Q: What does DFT-r2SCAN give for MnMoTi2 (No. 123)?
A: The net spin moment is 0.00 Bohr magnetons per atom.

Task: estimate the DFT-r2SCAN result for Ca2PdO4 (I4/mmm).
Answer: net spin moment 0.00 Bohr magnetons per atom

Q: What does DFT-r2SCAN give for FeGa2Ni9 (No. 123)?
A: The heat of formation is -0.23 eV/atom.

Q: What does DFT-HSE06 give for the Vac_{O}-Vac_{O} complex in HfO4Zr (No. 7) (an ordered alloy)?
A: The metastable (+4/+3) level relative to the valence band maximum is 3.76 eV, the metastable (+4/+3) level's depth below the conduction band minimum is 1.82 eV, the metastable (+3/+2) level relative to the valence band maximum is 3.58 eV, the metastable (+3/+2) level's depth below the conduction band minimum is 2.00 eV, the metastable acceptor ionization energy (0/−1) is 4.98 eV and the metastable (0/−1) level's depth below the conduction band minimum is 0.60 eV.

Q: What does r2SCAN + SOC give for Na4Zr2Ge3O12 (R-3c)?
A: The energy separation of the spin-split valence bands is 0.00 meV, the valence-band spin-splitting constant is 0.00 eV Å, the CB spin splitting is 0.00 meV and the coefficient α of the linear-in-k spin splitting in the conduction band is 0.00 eV Å.

Q: What does r2SCAN+rVV10 give for the (010) facet of O2Si (No. 12)?
A: The surface ionization potential (IP) is 8.55 eV.
Measurements on O2Si (amorphous) find a surface ionisation energy of 9.4 eV.

Task: estimate the optB88-vdW result for AgAsCu2Te4 (No. 121) (+1.6% biaxial strain in the (001) plane, other dimensions held).
Answer: mean density of states in a window of roughly ±0.2 eV centred on E_F 0.324 states/eV per atom

Task: estimate the vdW-DF3-opt2 result for O3PdS (No. 11).
Answer: calculated bandgap 0.77 eV

Q: What does DFT-HSE06 give for CGe11Mn11NaO36 (No. 1)?
A: The volume is 12.3 A^3/atom.

Q: What does PBEsol+U give for BeMgTe6Zn4 (No. 156)?
A: The directionally averaged hole effective mass (harmonic mean) is 0.323 mₑ.

Q: What does r2SCAN+rVV10 give for Ag2F4Sr (No. 139)?
A: The shear modulus is 15 GPa and the elastic modulus is 42 GPa.

Task: estimate the DFT-HSE06 result for I6Li2Pt (No. 148).
Answer: calculated bandgap 1.77 eV